First-principles data

| Compound | Space group | System | Functional | Remark | Result | experiment |
|---|---|---|---|---|---|---|
| Rb$_{2}$Ag$_{2}$TiSe$_{4}$ | C222 | - | DFT-PBEsol | - | optical absorption threshold at 10 per micron 2.093 eV; reflectivity at 589 nm 29.52 %; refractive index at 589 nm 3.301; extinction coefficient k at 589 nm 0.487; refractive index at 193 nm 2.018; extinction coefficient k at 193 nm 1.451 | - |
| Mg$_{5}$HgS$_{4}$Se$_{2}$ | P3m1 | -1.5% biaxial strain parallel to (11$\bar{2}$0) | MGGAC | - | optical absorption threshold at 10 per micron 4.278 eV; reflectivity at 589 nm 13.82 %; refractive index at 589 nm 2.183; extinction coefficient k at 589 nm 0.001; refractive index at 193 nm 2.891; extinction coefficient k at 193 nm 0.826 | - |
| Cs2AlGaC4O12 | P-1 | +2% uniaxial strain along [100] | hybrid DFT (HSE06) | - | optical absorption threshold at 10 per micron 7.139 eV; reflectivity at 589 nm 5.526 %; refractive index at 589 nm 1.615; extinction coefficient k at 589 nm 0.000; refractive index at 193 nm 1.862; extinction coefficient k at 193 nm 0.018 | - |
| KBaHgSb | F$\bar{4}$3m | - | N12-SX | - | optical absorption threshold at 10 per micron 1.558 eV; reflectivity at 589 nm 43.07 %; refractive index at 589 nm 4.090; refractive index at 193 nm 1.689; extinction coefficient k at 193 nm 1.924 | - |
| orthorhombic cadmium titanate | Pnma | uniaxially strained by -0.8% along [001] | DFT-PBEsol | - | optical absorption threshold at 10 per micron 2.600 eV; reflectivity at 589 nm 26.59 %; refractive index at 589 nm 3.130; extinction coefficient k at 589 nm 0.000; refractive index at 193 nm 2.017; extinction coefficient k at 193 nm 1.231 | - |
| 8H-silicon carbide | - | - | evGW0@r2SCAN | - | optical absorption threshold at 10 per micron 5.627 eV; reflectivity at 589 nm 19.05 %; refractive index at 589 nm 2.549; extinction coefficient k at 589 nm 0.000; refractive index at 193 nm 3.721; extinction coefficient k at 193 nm 0.573 | SiC (phase not stated): refractive index = 2.62 (at 690 nm, 298 K) |
| β-RuP4 | P-1 | - | hybrid DFT (HSE06) | - | optical absorption threshold at 10 per micron 2.486 eV; reflectivity at 589 nm 38.61 %; refractive index at 589 nm 4.282; extinction coefficient k at 589 nm 0.015; refractive index at 193 nm 2.525; extinction coefficient k at 193 nm 3.014 | - |
| β-tellurium trioxide | - | - | DFT (r2SCAN) | - | optical absorption threshold at 10 per micron 3.104 eV; reflectivity at 589 nm 15.50 %; refractive index at 589 nm 2.299; extinction coefficient k at 589 nm 0.008; refractive index at 193 nm 1.758; extinction coefficient k at 193 nm 0.579 | - |
| CsTlSe | P4/nmm | - | DFT-PBEsol | - | optical absorption threshold at 10 per micron 2.292 eV; reflectivity at 589 nm 28.71 %; refractive index at 589 nm 3.268; extinction coefficient k at 589 nm 0.347; refractive index at 193 nm 1.343; extinction coefficient k at 193 nm 0.991 | - |
| Ca$_{5}$Bi$_{2}$O$_{2}$ | P4/mmm | - | hybrid DFT (HSE06) | - | optical absorption threshold at 10 per micron 2.267 eV; reflectivity at 589 nm 27.19 %; refractive index at 589 nm 3.140; extinction coefficient k at 589 nm 0.333; refractive index at 193 nm 0.979; extinction coefficient k at 193 nm 1.829 | - |
| beta-silver aluminate | - | +1% biaxial strain parallel to (001) | DFT-PBEsol | - | optical absorption threshold at 10 per micron 3.588 eV; reflectivity at 589 nm 13.51 %; refractive index at 589 nm 2.145; extinction coefficient k at 589 nm 0.171; refractive index at 193 nm 2.114; extinction coefficient k at 193 nm 0.872 | - |
| Ga$_{2}$AlIn$_{3}$N$_{6}$ | P1 | - | DFT (r2SCAN) | - | optical absorption threshold at 10 per micron 2.822 eV; reflectivity at 589 nm 19.37 %; refractive index at 589 nm 2.531; extinction coefficient k at 589 nm 0.294; refractive index at 193 nm 2.411; extinction coefficient k at 193 nm 1.186 | - |
| CuC2N3 | Cmcm | +3.6% shear strain between [001] and [100] | rev-vdW-DF2 | - | optical absorption threshold at 10 per micron 2.615 eV; reflectivity at 589 nm 19.26 %; refractive index at 589 nm 2.564; extinction coefficient k at 589 nm 0.000; refractive index at 193 nm 1.506; extinction coefficient k at 193 nm 1.277 | - |
| BeAg2F4 | I-42m | - | HSEsol | - | optical absorption threshold at 10 per micron 6.134 eV; reflectivity at 589 nm 4.915 %; refractive index at 589 nm 1.570; extinction coefficient k at 589 nm 0.000; refractive index at 193 nm 1.870; extinction coefficient k at 193 nm 0.232 | - |
| CsRbK$_{2}$Cl$_{4}$ | P2/m | - | DD-RSH-CAM | - | optical absorption threshold at 10 per micron 9.156 eV; reflectivity at 589 nm 3.742 %; refractive index at 589 nm 1.480; extinction coefficient k at 589 nm 0.000; refractive index at 193 nm 1.580; extinction coefficient k at 193 nm 0.000 | - |
| Zn$_{2}$Cd$_{2}$S$_{2}$SeTe | C2 | - | hybrid DFT (HSE06) | - | optical absorption threshold at 10 per micron 3.395 eV; reflectivity at 589 nm 21.15 %; refractive index at 589 nm 2.703; extinction coefficient k at 589 nm 0.027; refractive index at 193 nm 2.551; extinction coefficient k at 193 nm 1.912 | - |
| SnGe$_{2}$Br$_{6}$ | C2/m | - | hybrid DFT (HSE06) | - | optical absorption threshold at 10 per micron 3.700 eV; reflectivity at 589 nm 18.73 %; refractive index at 589 nm 2.526; extinction coefficient k at 589 nm 0.000; refractive index at 193 nm 1.837; extinction coefficient k at 193 nm 2.302 | - |
| LaHfSbO$_{6}$ | P312 | -1% biaxial strain parallel to (11$\bar{2}$0) | PBEsol0 | - | optical absorption threshold at 10 per micron 6.671 eV; reflectivity at 589 nm 9.048 %; refractive index at 589 nm 1.860; extinction coefficient k at 589 nm 0.000; refractive index at 193 nm 2.315; extinction coefficient k at 193 nm 0.050 | - |
| C$_{5}$N$_{4}$ | R3c | +2% biaxial strain parallel to (11$\bar{2}$0) | HSE12 | - | optical absorption threshold at 10 per micron 8.380 eV; reflectivity at 589 nm 5.714 %; refractive index at 589 nm 1.628; extinction coefficient k at 589 nm 0.000; refractive index at 193 nm 1.860; extinction coefficient k at 193 nm 0.000 | - |
| gadolinium orthogallate | Pm$\bar{3}$m | - | mBEEF | - | optical absorption threshold at 10 per micron 4.622 eV; reflectivity at 589 nm 15.61 %; refractive index at 589 nm 2.307; extinction coefficient k at 589 nm 0.000; refractive index at 193 nm 2.444; extinction coefficient k at 193 nm 1.055 | - |
| Mg$_{2}$In$_{2}$O$_{5}$ | P6$_{3}$/mmc | - | TASK | - | optical absorption threshold at 10 per micron 4.609 eV; reflectivity at 589 nm 7.537 %; refractive index at 589 nm 1.757; extinction coefficient k at 589 nm 0.000; refractive index at 193 nm 1.770; extinction coefficient k at 193 nm 0.351 | - |
| SNF | P$\bar{4}$2$_{1}$c | - | HSE06+D3(BJ) | - | optical absorption threshold at 10 per micron 5.617 eV; reflectivity at 589 nm 8.511 %; refractive index at 589 nm 1.824; extinction coefficient k at 589 nm 0.000; refractive index at 193 nm 2.158; extinction coefficient k at 193 nm 0.961 | - |
| SbInO$_{3}$ | Pnma | - | DFT-PBEsol | - | optical absorption threshold at 10 per micron 2.478 eV; reflectivity at 589 nm 24.32 %; refractive index at 589 nm 2.945; extinction coefficient k at 589 nm 0.049; refractive index at 193 nm 1.914; extinction coefficient k at 193 nm 1.806 | - |
| chalcopyrite silver aluminum selenide | - | uniaxially strained by -1.6% along [110] | DFT-PBEsol | - | optical absorption threshold at 10 per micron 2.655 eV; reflectivity at 589 nm 26.26 %; refractive index at 589 nm 3.085; extinction coefficient k at 589 nm 0.218; refractive index at 193 nm 2.046; extinction coefficient k at 193 nm 2.089 | unstrained AgAlSe2 (chalcopyrite, I-42d): refractive index = 2.47 |
| AlBiTe | Pnma | - | GW (G0W0@HSE06) | - | optical absorption threshold at 10 per micron 2.340 eV; reflectivity at 589 nm 35.88 %; refractive index at 589 nm 3.982; extinction coefficient k at 589 nm 0.138; refractive index at 193 nm 1.239; extinction coefficient k at 193 nm 2.288 | - |
| SrPbHf2O6 | Imm2 | +0.75% biaxial strain in the (100) plane | hybrid DFT (HSE06) | - | optical absorption threshold at 10 per micron 5.107 eV; reflectivity at 589 nm 12.87 %; refractive index at 589 nm 2.119; extinction coefficient k at 589 nm 0.000; refractive index at 193 nm 2.930; extinction coefficient k at 193 nm 0.912 | - |
| wurtz-stannite copper zinc silicon sulfide | - | uniaxially strained by +1.5% along [001] | MGGAC | - | optical absorption threshold at 10 per micron 3.412 eV; reflectivity at 589 nm 20.33 %; refractive index at 589 nm 2.642; extinction coefficient k at 589 nm 0.001; refractive index at 193 nm 2.628; extinction coefficient k at 193 nm 1.265 | - |
| CsKGe$_{2}$Sb$_{2}$ | P3m1 | in the CsKGe$_{2}$As$_{2}$ lattice | LAK | - | optical absorption threshold at 10 per micron 2.089 eV; reflectivity at 589 nm 36.45 %; refractive index at 589 nm 3.984; extinction coefficient k at 589 nm 0.485; refractive index at 193 nm 1.018; extinction coefficient k at 193 nm 2.012 | - |
| ordered Sn$_{0.5}$Ge$_{0.5}$Se$_{2}$ | P$\bar{4}$2c | - | DFT (LDA) | doubtful: it relaxed to a cell whose proportions differ from the given one's by over 8% | optical absorption threshold at 10 per micron 1.776 eV; reflectivity at 589 nm 37.72 %; refractive index at 589 nm 3.933; extinction coefficient k at 589 nm 0.962; refractive index at 193 nm 1.641; extinction coefficient k at 193 nm 1.987 | - |
| TiZr$_{2}$S$_{5}$Se | Cm | -1.5% biaxial strain parallel to (001) | PBE0 | - | optical absorption threshold at 10 per micron 2.512 eV; reflectivity at 589 nm 31.23 %; refractive index at 589 nm 3.533; extinction coefficient k at 589 nm 0.045; refractive index at 193 nm 2.437; extinction coefficient k at 193 nm 1.536 | - |
| Ni$_{2}$Se$_{3}$ | Cmcm | - | B3PW91 | - | optical absorption threshold at 10 per micron 1.971 eV; reflectivity at 589 nm 44.24 %; refractive index at 589 nm 4.715; extinction coefficient k at 589 nm 1.079; refractive index at 193 nm 1.924; extinction coefficient k at 193 nm 1.654 | - |
| α-tin selenide | - | under +2.4% shear between [100] and [010] | r2SCAN+rVV10 | - | optical absorption threshold at 10 per micron 1.556 eV; reflectivity at 589 nm 47.61 %; refractive index at 589 nm 4.802; extinction coefficient k at 589 nm 1.732; refractive index at 193 nm 0.976; extinction coefficient k at 193 nm 2.258 | unstrained SnSe (Pnma): refractive index = 3.8 (at 589 nm) |